First-principles data

Compound, Space group, Theory, Result
ordered GeS0.25Se0.75, "Pm, No. 6", rev-vdW-DF2, unit-cell volume 365.3 Å³; number of atoms in the cell 16; volume per atom 22.83 Å³
B6Ta3V2, "Cmmm, No. 65", r²SCAN, unit-cell volume 217.4 Å³; number of formula units Z 2
NiPd2Sn, "Fm-3m, No. 225", HSE, unit-cell volume (16 atoms) 239.7 Å³
ordered Hf0.5Ti2.5C2, "P3m1, No. 156", GGA-PBEsol, unit-cell volume 124.8 Å³; number of atoms in the cell 10
F6LiPtRb, "P312, No. 149", PET-MAD-S 1.6 (machine-learned potential), unit-cell volume (Z = 1) 147.9 Å³
Al2PtRh, "P4/mmm, No. 123", r²SCAN, unit-cell volume 55.28 Å³; number of atoms in the cell 4
GeSi12C, R3m, r²SCAN, unit-cell volume (hexagonal axes) 794.3 Å³; number of atoms in the cell 42
InZn2Zr3, "P4/mmm, No. 123", GGA-PBEsol, unit-cell volume (Z = 1) 113.4 Å³
cubic perovskite CsCdF3, Pm-3m, DFT-LDA, unit-cell volume (Z = 1) 84.55 Å³
Hf3Si2, P4/mbm, N12, unit-cell volume (10 atoms) 175.1 Å³; volume per atom 17.51 Å³
C2Hf3SbSn, "R3m, No. 160", r²SCAN, "unit-cell volume (hexagonal axes, Z = 3) 395.2 Å³"
IK3O, "Pm-3m, No. 221", PET-MAD-S 1.6 (machine-learned potential), unit-cell volume 148.0 Å³; number of atoms in the cell 5; volume per atom 29.60 Å³
YCuBC, P4/nmm, PET-OMat-S (machine-learned potential), unit-cell volume (8 atoms) 100.8 Å³
Hg3Se7Zn4, "R3, No. 146", r²SCAN, unit-cell volume (hexagonal axes) 1066 Å³; number of atoms in the cell 42
C5FeS5, "C2/c, No. 15", LDA+U, unit-cell volume (Z = 4) 814.6 Å³
LiSr2AgO4, P4/mmm, B3PW91, unit-cell volume 111.9 Å³; number of atoms in the cell 8